Task: estimate the HSE06 result for Pd3In2S2 in R-3m.
Answer: density of states within about 0.2 eV of the Fermi level 0.286 states/eV per atom

Q: What does r²SCAN+rVV10 give for La6Te8Tl in No. 225?
A: The density is 6.35 g/cm³, the energy above competing phases is 78 meV/atom, the cohesive energy is 4.86 eV/atom and the states at Fermi level is 0.33 per eV per atom.

Task: estimate the r²SCAN result for TiCoIn in P-62m.
Answer: interband ε2 (0.5 eV) 26, interband ε2 (0.75 eV) 25, interband ε2 (1 eV) 28, interband ε2 (1.25 eV) 31, interband ε2 (1.5 eV) 37 and interband ε2 (2 eV) 30

Q: What does r²SCAN with HSE06 band edges give for the Mg_Y defect in moskvinite-(Y) (KNa2O15Si6Y) (remark: further charges may be stable)?
A: The transition level above valence band (0/-1) is 2.20 eV and the transition level below conduction band (0/-1) is 4.51 eV.

Q: What does PBEsol+D3 give for AgBaBiSr in No. 216 (at 4 GPa)?
A: The lowest optical phonon at the zone centre (negative if imaginary) is 71.10 cm⁻¹.

Q: What does r²SCAN give for AlGaK4Li2P4 in No. 23 (+1.5% biaxial strain in the (001) plane)?
A: The calculated smallest direct gap is 2.248 eV.

Q: What does PBEsol give for MoN2Zr in No. 38?
A: The lowest optical phonon at the zone centre (negative if imaginary) is 199.6 cm⁻¹, the electron-phonon coupling constant λ is 0.240 and the electrons' mean free path at 300 K is 7.610 nm.

Q: What does r²SCAN+rVV10 shifted to the HSE06 gap give for BaCuSbTe3 in No. 11?
A: The calculated onset above band gap is 0.46 eV, the onset of direct absorption at 10 per μm is 2.08 eV, the direct absorption at 589 nm is 11 per μm and the efficiency of an ideal solar cell 0.5 μm thick by direct absorption is 20.6 %.

Task: estimate the r²SCAN result for Ba3In3PdSn2 in No. 189.
Answer: interband ε2 (3 eV) 10 and interband ε2 (5 eV) 5.6

Q: What does r²SCAN with HSE06 band edges give for the H_i defect in Cu3PS2Se2 in No. 31?
A: The zero phonon line (hole capture at charge 0) is 1.02 eV, the relaxation energy (hole capture at charge 0) is 0.31 eV, the mean phonon energy (hole capture at charge 0) is 21 meV, the lower bound on the Huang Rhys factor (hole capture at charge 0) is 15.0, the classical barrier to nonradiative capture (hole capture at charge 0) is 0.40 eV and the emission peak if radiative (hole capture at charge 0) is 0.71 eV.

Task: estimate the HSE06 result for Tl3TiF6 in Immm.
Answer: electronic permittivity 2.92, refractive index 1.71, birefringence 0.066, reflectance below the gap 0.068 and electronic polarisability 18.3 Å³ per formula unit

Task: estimate the PBEsol result for Hg2PbSeTe3Zn in No. 25.
Answer: formation energy -0.18 eV/atom

Q: What does r²SCAN give for F5KLiY in No. 14 (at 300 K)?
A: The median free path (heat carriers) is 13 nm, the median speed (heat carriers) is 2.6 km/s and the median lifetime (heat carriers) is 4.4 ps.

Task: estimate the r²SCAN result for CaCu4Si2 in No. 140.
Answer: field gradient Vzz (Ca) 4.63 ×10²¹ V/m², field gradient's asymmetry (Ca) 0.00, quadrupole coupling size (Ca) 4.56 MHz, highest NQR line (Ca) 0.978 MHz, field gradient Vzz (Cu) -2.45 ×10²¹ V/m² and field gradient's asymmetry (Cu) 0.29

Task: estimate the r²SCAN+rVV10 result for C8H13CuN5O7 in No. 2.
Answer: electrons per atom (filled shells, Cu 3d) 9.2, band centre from the valence band top (filled shells, Cu 3d) -1.84 eV, electrons per atom (filled shells, C 2p) 2.3, band centre from the valence band top (filled shells, C 2p) -5.70 eV, electrons per atom (filled shells, O 2p) 4.9 and band centre from the valence band top (filled shells, O 2p) -3.91 eV

Q: What does DD-RSH-CAM give for the Mg_i defect in MgO4Te in No. 13 (remark: further charges may be stable)?
A: The transition level above valence band (+2/0) is 4.10 eV and the transition level below conduction band (+2/0) is 1.23 eV.

Q: What does r²SCAN give for Bi6MgO15P2 in No. 5?
A: The nearest neighbours (P–O) is 1.52 Å, the nearest neighbours (Mg–O) is 1.95 Å and the nearest neighbours (Bi–O) is 2.09 Å.

Q: What does r²SCAN+rVV10 give for Hg4Te3Se in Pmn21?
A: The states at the Fermi level is 0.005 per eV per atom.

Q: What does r²SCAN give for Y4PtIn12 in Im-3m?
A: The unscreened plasma energy of free electrons is 3.16 eV, the lowest plasmon is 12.14 eV, the plasmonic quality −ε1/ε2 at 633 nm is 0.22, the sunlight absorbed by an opaque piece is 33 %, the daylight through a 10 nm film is 17 % and the mean interband ε2 from 800 to 2500 nm is 57.

Q: What does r²SCAN give for FSTb in No. 129?
A: The highest mode slope is 4.3 cm-1/GPa, the highest mode Gruneisen parameter is 1.36, the least Gruneisen parameter of modes from 50 cm-1 is 1.36 and the bulk modulus is 117 GPa.

Task: estimate the r²SCAN result for the neutral V_Cu defect in AgAl2CuS4 in No. 121 (Cu-rich).
Answer: unrelaxed formation energy 0.89 eV

Q: What does r²SCAN give for Nb3VMn8 in P1?
A: The log moment slope with log volume is 1.66 and the hydrostatic bulk modulus is 102 GPa.

Task: estimate the r²SCAN with HSE06 band edges result for the Ba_Hf defect in Ba2Hf3O8 in No. 12 (site 4h at 0 0.26 0.5).
Answer: emission width at 300 K (electron capture at charge -1) 0.69 eV

Q: What does r²SCAN give for Al7Ba2Pd in No. 115?
A: The absorption of a small sphere in water (400 to 700 nm) is 14 μm²/μm³ and the absorption of a small sphere in water (700 to 1350 nm) is 5.6 μm²/μm³.